DFT results

At the HSE06 level, cubic AlTiSc₂ (space group Fm3̄m) (remark: doubtful) shows a cell volume V of 330.2 Å³, a number of atoms in the cell of 16 and a volume per atom of 20.64 Å³. According to r2SCAN, orthorhombic Sc₄As₃Se (space group Cmmm) has a cell volume V (16 atoms) of 327.4 Å³. At the PBE+D3(BJ) level, monoclinic InS (space group C2/m) shows a cell volume V (Z = 4) of 183.9 Å³. At the r2SCAN level, orthorhombic Y₂LaP₃ (space group Immm) shows a cell volume V of 295.4 Å³ and a number of formula units Z of 2. According to LDA, trigonal Al₂GaSb₃ (space group P3m1) has a cell volume V of 169.1 Å³ and a number of formula units Z of 1. At the r2SCAN level, cubic PdFeTi₂ (space group Fm3̄m) shows a cell volume V (Z = 4) of 236.5 Å³. According to r²SCAN+D3(BJ), trigonal Sn₃S₂Se₄ (space group P3̄m1) has a cell volume V (Z = 1) of 226.5 Å³. At the r²SCAN+U level, monoclinic MnMgLi₄O₆ (space group C2) shows a cell volume V of 202.8 Å³ and a number of formula units Z of 2. According to PET-OMat-S (machine-learned potential), Li2SbNbO6 (space group R-3) has a cell volume V (hexagonal axes, Z = 3) of 326.9 Å³. According to SevenNet-0 (machine-learned potential), hexagonal Zn₆AgZr₂ (space group P6/mmm) has a cell volume V (Z = 1) of 152.6 Å³ and a volume per atom of 16.96 Å³. At the PBEsol level, Nb2SiN (space group P4/mmm) shows a cell volume V of 54.73 Å³ and a number of formula units Z of 1. According to PET-OMat-S (machine-learned potential), hexagonal WC has a cell volume V of 21.15 Å³ and a number of atoms in the cell of 2. At the EAM (force field) level, PtCo2 (space group Cmcm) shows a cell volume V of 146.4 Å³ and a number of formula units Z of 4. At the PBE+D3 level, α-FeP₄ (space group P2₁/c) shows a cell volume V (Z = 6) of 420.6 Å³ and a volume per atom of 14.02 Å³. According to rigid-ion Morse (force field), TiO2 (space group P3221) has a cell volume V (9 atoms) of 172.7 Å³. According to vdW-DF-cx, tetragonal Zr₃La (space group P4/mmm) has a cell volume V of 99.55 Å³ and a number of atoms in the cell of 4. According to vdW-DF-cx, 3R-TaS₂ has a cell volume V (hexagonal axes) of 168.7 Å³, a number of formula units Z of 3 and a volume per atom of 18.74 Å³. According to r2SCAN, orthorhombic Rh₃SrO₆ (space group Pnma) has a cell volume V (80 atoms) of 932.0 Å³. At the PBE level, tetragonal SnGeSe₂ (space group P4/mmm) shows a cell volume V of 101.4 Å³ and a number of atoms in the cell of 4. At the WC level, rhombohedral CaB₂SnO₆ (space group R3̄) shows a cell volume V (hexagonal axes) of 329.7 Å³ and a number of atoms in the cell of 30. At the CHGNet 0.3.0 (machine-learned potential) level, CuIn2SnO6 (space group P-6m2) shows a cell volume V of 130.3 Å³, a number of atoms in the cell of 10 and a volume per atom of 13.03 Å³. At the r²SCAN+rVV10 level, tetragonal AlMgSb (space group P4/nmm) shows a cell volume V of 133.0 Å³, a number of atoms in the cell of 6 and a volume per atom of 22.17 Å³. According to MACE-MPA-0 (machine-learned potential), trigonal Sn₂NiAuCu (space group P3m1) has a cell volume V of 90.52 Å³, a number of formula units Z of 1 and a volume per atom of 18.10 Å³. According to HSE06, rhombohedral NbRbCl₆ (space group R3̄m) has a cell volume V (hexagonal axes, Z = 3) of 759.2 Å³ and a volume per atom of 31.63 Å³.